Computed values

At the r²SCAN level, Bi2CuKS4 (space group Cmc21) (remark: without LO-TO splitting) shows an ω_max(Γ) of 275 cm-1.
At the rVV10 level, α-Bi2O5Se (+1.6% biaxial strain in the (100) plane, other dimensions held) (remark: without LO-TO splitting) shows an ω_max(Γ) of 739 cm-1.
At the GGA-PBEsol level, Co2NiW (space group P4/mmm) (remark: without LO-TO splitting) shows an ω_max(Γ) of 258 cm-1.
According to GGA-PBEsol, CdHg4SeTe4 (space group R3m) (+3.6% shear strain between [11-20] and [0001]) (remark: without LO-TO splitting) has an ω_max(Γ) of 159 cm-1.